Simulation summary

## hexagonal Y₃Au₂CuAl₃ (P-62m)
MACE-MPA-0 (machine-learned potential) results
formation energy: -0.71 eV/atom

## tetragonal Ta₄NiRh (I422)
r2SCAN meta-GGA results
shear modulus: 78.5 GPa
Young's modulus: 212 GPa
Poisson ratio: 0.35
density: 15.1 g/cm³
hydrostatic bulk modulus: 236 GPa
universal anisotropy index: 0.63